Simulation summary

crystal & space group & theory & result \\
\hline
CoFe & C2/m & EAM (force field) & unit cell volume (Z = 8) 181.7 Å³; volume per atom 11.36 Å³ \\
IrPt$_{4}$ & I4/m & OFR2 & unit cell volume (Z = 2) 149.1 Å³ \\